Measurements on InBr2 (Pnna) find a density of 4.22 g/cm³ (orthorhombic, 298 K). r2SCAN+rVV10 predicts that InBr2 (Pnna) has an energy above the hull (EAH) of 29 meV per atom, a cohesive energy (E_coh) of 2.76 eV/atom and a density of 4.40 g/cm^3.
r2SCAN+rVV10 gives the cesium lithium hafnium telluride Cs2Li2HfTe4 (C222, orthorhombic) an energy above the hull (EAH) of 0.0 meV per atom, a cohesive energy (E_coh) of 3.61 eV/atom, a density of 4.82 g/cm^3 and a formation enthalpy with spin-orbit coupling of -1.221 eV/atom.
r²SCAN gives Ac3NpO6Cl3 (P6_3/m, hexagonal) an energy above the hull (EAH) of 0.0 meV per atom, a cohesive energy (E_coh) of 6.17 eV/atom, a density of 7.81 g/cm^3 and a formation enthalpy with spin-orbit coupling of -3.426 eV/atom.
r2SCAN+rVV10 gives C24H40O6 (P-1, triclinic) an energy above the hull (EAH) of 116 meV per atom, a cohesive energy (E_coh) of 4.51 eV/atom and a density of 1.22 g/cm^3.
r2SCAN+rVV10 predicts that C10H8O8Zn (C2/c, monoclinic) has an energy above the hull (EAH) of 200 meV per atom, a cohesive energy (E_coh) of 5.11 eV/atom and a density of 2.09 g/cm^3.
r²SCAN gives Mg3SeS2 (Cc, monoclinic) an energy above the hull (EAH) of 27 meV per atom, a cohesive energy (E_coh) of 3.84 eV/atom and a density of 2.51 g/cm^3.
r2SCAN+U gives the silver nickel chromium fluoride AgNiCrF6 (P-31c, trigonal) an energy above the hull (EAH) of 27 meV per atom and a density of 4.52 g/cm^3.
r2SCAN+rVV10 gives NaHgGaBr4 (C2/m) an energy above the hull (EAH) of 87 meV per atom, a cohesive energy (E_coh) of 2.53 eV/atom, a density of 4.46 g/cm^3 and a formation enthalpy with spin-orbit coupling of -0.967 eV/atom.
r2SCAN+rVV10 predicts that C3H5N5O3Zn (Cc, monoclinic) has an energy above the hull (EAH) of 60 meV per atom, a cohesive energy (E_coh) of 4.65 eV/atom and a density of 2.33 g/cm^3.
r2SCAN+rVV10 gives C3H7O5P (P21/c) an energy above the hull (EAH) of 93 meV per atom, a cohesive energy (E_coh) of 4.55 eV/atom and a density of 1.80 g/cm^3.
r²SCAN gives CsLiSO4 (P21/c) an energy above the hull (EAH) of 0.0 meV per atom, a cohesive energy (E_coh) of 4.43 eV/atom and a density of 3.44 g/cm^3.
r2SCAN+rVV10 gives the barium gallium arsenide Ba3Ga3As5 (R-3c, rhombohedral) an energy above the hull (EAH) of 10 meV per atom, a cohesive energy (E_coh) of 3.79 eV/atom and a density of 5.18 g/cm^3.
r2SCAN+U predicts that Na2Fe(SO4)F3 (P2_1/m, monoclinic) has an energy above the hull (EAH) of 3 meV per atom and a density of 3.12 g/cm^3.
r2SCAN+rVV10 gives the potassium mercury platinum chloride K2Hg2PtCl8 (C2/m, monoclinic) an energy above the hull (EAH) of 12 meV per atom, a cohesive energy (E_coh) of 2.80 eV/atom, a density of 4.73 g/cm^3 and a formation enthalpy with spin-orbit coupling of -1.264 eV/atom.
r²SCAN predicts that the radium molybdenum nitride RaMoN3 (C2/m, monoclinic) has an energy above the hull (EAH) of 37 meV per atom, a cohesive energy (E_coh) of 4.93 eV/atom, a density of 6.92 g/cm^3 and a formation enthalpy with spin-orbit coupling of -0.633 eV/atom.
r2SCAN+rVV10 gives In2ZrBr4Cl2 (C2/m) an energy above the hull (EAH) of 1 meV per atom, a cohesive energy (E_coh) of 3.60 eV/atom and a density of 4.37 g/cm^3.
r2SCAN+rVV10 gives the gadolinium thulium chloride GdTmCl6 (C2, monoclinic) (remark: 4f levels left out) an energy above the hull (EAH) of 33 meV per atom, a density of 3.76 g/cm^3 and a total magnetization excluding the 4f moments of thulium of 7 μB per formula unit.
r2SCAN+rVV10 gives the lithium lead vanadium oxide LiPbVO4 (P2_1/m, monoclinic) an energy above the hull (EAH) of 46 meV per atom, a cohesive energy (E_coh) of 5.25 eV/atom, a density of 5.65 g/cm^3 and a formation enthalpy with spin-orbit coupling of -2.199 eV/atom.
Experiment gives CuU2Si2O10(OH)2·6H2O (P-1) a density of 3.83 g/cm³ (cuprosklodowskite). r2SCAN+U predicts that cuprosklodowskite (CuU2Si2O10(OH)2·6H2O) has an energy above the hull (EAH) of 3 meV per atom, a density of 3.88 g/cm^3 and a formation enthalpy with spin-orbit coupling of -1.900 eV/atom.
r2SCAN+rVV10 predicts that Cs2PbGeBr6 (Fm-3m) has an energy above the hull (EAH) of 22 meV per atom, a cohesive energy (E_coh) of 3.10 eV/atom, a density of 4.64 g/cm^3 and a formation enthalpy with spin-orbit coupling of -1.315 eV/atom.
r²SCAN predicts that Na2PtCl2F4 (C2/m, monoclinic) has an energy above the hull (EAH) of 46 meV per atom, a cohesive energy (E_coh) of 3.48 eV/atom, a density of 3.58 g/cm^3 and a formation enthalpy with spin-orbit coupling of -1.946 eV/atom.
r2SCAN+U+rVV10 predicts that the manganese vanadium oxide Mn2VO9 (P2_1, monoclinic) has an energy above the hull (EAH) of 409 meV per atom and a density of 3.11 g/cm^3.
r2SCAN+rVV10 predicts that AlNS2Cl4 (Pnma, orthorhombic) has an energy above the hull (EAH) of 123 meV per atom, a cohesive energy (E_coh) of 3.37 eV/atom and a density of 2.01 g/cm^3.
r²SCAN predicts that the calcium copper oxide CaCuO2 (P2_1/c, monoclinic) has an energy above the hull (EAH) of 27 meV per atom, a cohesive energy (E_coh) of 4.90 eV/atom and a density of 4.72 g/cm^3.